DFT results

WC gives tetragonal KMgSb (P4/nmm) a cell volume of 187.1 Å³ and a number of formula units Z of 2.

HSE06 gives hexagonal TiIrAl (P-62m) a cell volume of 134.7 Å³ and a number of atoms in the cell of 9.

LDA predicts that CeCoGeH (P4/nmm) has a cell volume (Z = 2) of 110.8 Å³.

PBEsol predicts that Sc3AlN (Pm-3m) has a cell volume (Z = 1) of 83.78 Å³.